First-principles data

Task: estimate the DFT (r2SCAN) result for tetragonal Sn₄ZnSeTe₄ in I4mm, No. 107.
Answer: cell volume V (Z = 2) 597.5 Å³

Q: What does DFT (r2SCAN) give for tetragonal Pd₂Ca₅Sb in I4/mcm, No. 140?
A: The volume of the unit cell (32 atoms) is 892.5 Å³.

Q: What does CHGNet 0.3.0 (machine-learned potential) give for AgSbHf2O6 in R3?
A: The unit cell volume (hexagonal axes, Z = 3) is 457.1 Å³.

Q: What does MACE-MPA-0 (machine-learned potential) give for CuMn2As2O8 in P-1?
A: The unit-cell volume is 177.5 Å³ and the number of atoms in the cell is 13.